Simulation summary

At the r2SCAN0 level, pyrite-type OsSe₂ shows a heat of formation of -0.43 eV atom⁻¹. As measured, it has a formation enthalpy of -28.7 kcal/mol (298 K).
According to r2SCAN, the dysprosium iron silicide Dy₃Fe₂Si₃ (Cmcm) (remark: 4f moments left out) has a highest magnetic moment on any atom of 2.40 μB, a spontaneous magnetization of 0.00 T, a modulus of the electron spin polarization P(EF) of 0.00 % and a FM stabilisation energy against the most favourable competing order of -53 meV per magnetic atom.